Simulation summary

ThNiRuB2 in C2/c; DFT-r2SCAN; unit cell volume: 278.6 Å³; number of formula units Z: 4; volume per atom: 13.93 Å³
ZrCu in Pm-3m; DFT-PBE; unit cell volume (Z = 1): 34.88 Å³
RbKSiSeS2 in C2/m; r2SCAN+rVV10; unit cell volume: 690.7 Å³; number of atoms in the cell: 24
Li2GeSeTe in P21/m; SevenNet-0 (machine-learned potential); unit cell volume (10 atoms): 233.7 Å³; volume per atom: 23.37 Å³
ordered Hg0.8Mg0.2S0.8Se0.2 in R3m; DFT-HSE06; unit cell volume (hexagonal axes): 779.9 Å³; number of atoms in the cell: 30
BaSiC3 in R-3m; DFT-r2SCAN; unit cell volume (hexagonal axes, Z = 6): 489.6 Å³; volume per atom: 16.32 Å³
LiPb3SiSe4Br3 in P63; DFT-HSE06; unit cell volume: 693.4 Å³; number of atoms in the cell: 24
Ca2NH (dicalcium nitride hydride) in P-3m1; DFT-PBE; unit cell volume: 65.57 Å³; number of atoms in the cell: 4
tetragonal lanthanum oxide fluoride in P4/nmm; PET-OMat-S (machine-learned potential); unit cell volume (Z = 2): 98.05 Å³
Ba2InSbSe5 in Cmc21; RPBE; unit cell volume (36 atoms): 1173 Å³
ordered Sn0.5Si0.5As in I-42d; MS1; unit cell volume: 384.5 Å³; number of atoms in the cell: 16; volume per atom: 24.03 Å³
Pt2Mo-type VNi2; DFT-PBE; unit cell volume (6 atoms): 68.78 Å³; volume per atom: 11.46 Å³
Ba4Ga4SnSe12 in P-421c; B3LYP; unit cell volume (42 atoms): 1321 Å³
CaLaPdAu in F-43m; DFT-r2SCAN; unit cell volume: 387.8 Å³; number of atoms in the cell: 16
fcc elemental tin; DFT-PBE; unit cell volume: 112.7 Å³; number of atoms in the cell: 4
GaAlSe3 in R32; WC; unit cell volume (hexagonal axes, 30 atoms): 627.8 Å³
Rb2BaCd2Se3S in Cm; PET-MAD-S 1.6 (machine-learned potential); unit cell volume (Z = 2): 609.2 Å³; volume per atom: 33.84 Å³
SrCu16Be7Si8Te32 in P-42m; HSEsol; unit cell volume: 1610 Å³; number of formula units Z: 1; volume per atom: 25.16 Å³
GaAl5P5Sb in Cm; GFN1-xTB (tight binding); unit cell volume: 530.0 Å³; number of atoms in the cell: 24; volume per atom: 22.08 Å³
ZrSnSe4 in Cmmm; DFT-PBEsol; unit cell volume: 318.7 Å³; number of formula units Z: 2
YPt2AlP in P4/nmm; SevenNet-0 (machine-learned potential); unit cell volume: 185.8 Å³; number of atoms in the cell: 10; volume per atom: 18.58 Å³
SnGe in I-4m2; PET-OMAD-S (machine-learned potential); unit cell volume: 90.15 Å³; number of formula units Z: 2
MoCo3B2 in P6/mmm; HSE12s (remark: doubtful: a missing or small moment may come from starting with too little spin, or none); unit cell volume (Z = 1): 55.05 Å³
β-titanium; DFT-PBEsol; unit cell volume: 33.35 Å³; number of atoms in the cell: 2
Li2TaO3 in C2/m; DFT-r2SCAN; unit cell volume: 229.1 Å³; number of atoms in the cell: 24
SrZnOsO5 in P-1; DFT-r2SCAN; unit cell volume: 209.3 Å³; number of atoms in the cell: 16
MgSiO3 (magnesium metasilicate) in R-3c; PET-MAD-S 1.6 (machine-learned potential); unit cell volume (hexagonal axes): 314.3 Å³; number of formula units Z: 6
Ho2MgGeO6 in Pca21; DFT-HSE06; unit cell volume: 491.2 Å³; number of atoms in the cell: 40
ordered Mg0.2Cd0.8S0.2Se0.8 in R3m; PET-OMat-S (machine-learned potential); unit cell volume (hexagonal axes): 855.6 Å³; number of atoms in the cell: 30
In3P2Sb in P-4m2; DFT-r2SCAN; unit cell volume: 343.9 Å³; number of formula units Z: 2
Pb2GeBr6 in R-3m; r2SCAN+rVV10; unit cell volume (hexagonal axes): 890.9 Å³; number of formula units Z: 3
Sc4In3S in Cmmm; PET-OMAD-S (machine-learned potential); unit cell volume (16 atoms): 361.0 Å³